{"compound": "triclinic strontium scandium molybdenum oxide Sr2ScMoO6", "space_group": "P-1", "method": "HSE06", "calculated band gap [eV]": 1.3}